Computed values

## terbium dialuminide (TbAl2) in Fd-3m, substitutional yttrium impurity at the terbium site, 12.5% Y substitution
GGA-PBEsol results
density of states N(E) averaged over approximately E_F ± 0.4 eV: 2.200 states/eV per atom
spin polarisation near the Fermi level: -76.29 %
total spin moment m_s of the cell: 43.68 μB
largest local spin magnetic moment μ_spin: 6.047 μB

## Y8GeAs3Te3 in R-3m, neutral interstitial nitrogen, supercell of 30 atoms
r2SCAN+SOC results
density of states N(E) averaged over approximately E_F ± 0.4 eV: 0.331 states/eV per atom